Formula & Space group & Functional & Remark & Result \\
\hline
Sr2LaN2 & R-3m & r²SCAN+rVV10 & - & mean net atomic charge of Sr from Bader analysis 1.00 e; mean net atomic charge of La from Bader analysis 1.81 e; mean net atomic charge of N from Bader analysis -1.90 e \\
EuSnI4 & P2/m & r²SCAN+rVV10 & - & energy above the hull (EAH) 5 meV/atom; cohesive energy per atom 3.13 eV atom⁻¹; calculated density 5.11 g/cm^3; energy of formation including the spin-orbit interaction -1.163 eV atom⁻¹ \\
CeNiSn3 & Cmmm & r²SCAN & - & D(EF) with spin-orbit interaction 0.35 per eV per atom \\
Sc11Pt4Au9 & Cmmm & r²SCAN & - & D(EF) with spin-orbit interaction 0.61 per eV per atom \\
P63/mmc MoTe2(0001) on R-3 BaSnF6(11-20) & - & r²SCAN+rVV10 & - & ideal work of separation 0.240 J/m2; shortest interatomic distance across the interface 3.20 Å; dipole-induced potential shift at the interface -0.109 eV \\
Ca3Th2HfP6 & C2/m & r²SCAN & - & energy above the hull (EAH) 31 meV/atom; cohesive energy per atom 5.28 eV atom⁻¹; calculated density 5.43 g/cm^3; energy of formation including the spin-orbit interaction -1.543 eV atom⁻¹ \\
WV2C & Cmcm & MS-B86bl & doubtful: it includes the strain energy of another functional's geometry & formation energy from the elements -0.3 eV atom⁻¹ \\
BaAgIn2 & R-3m & r²SCAN & - & mean net atomic charge of Ba from Bader analysis 1.25 e; mean net atomic charge of Ag from Bader analysis -0.56 e; mean net atomic charge of In from Bader analysis -0.35 e \\
PtAsS4 & C2/m & r²SCAN+rVV10 & - & mean Pt Bader volume 15.3 Å³; mean As Bader volume 13.5 Å³; mean S Bader volume 22.7 Å³ \\
ErAu2 & I4/mmm & r²SCAN & - & mean net atomic charge of Er from Bader analysis 1.73 e; mean net atomic charge of Au from Bader analysis -0.87 e \\
LiWBr6 & C2/m & r²SCAN+U+rVV10 shifted to the HSE06 gap & - & long-wavelength limit of the optical refractive index n∞ 2.44; electronic part of the relative permittivity (εel) 5.93; optical constant n at 589 nm 2.56; Δn(λ → ∞) 0.275; birefringence Δn at 589 nm 0.105; direct-transition absorption onset at α = 1 × 10⁴ cm⁻¹ 1.40 eV \\
Fe6CoRh & Cmmm & r²SCAN & - & shortest Fe–Co distance 2.47 Å; NN Fe–Fe separation 2.48 Å; shortest Fe–Rh distance 2.50 Å \\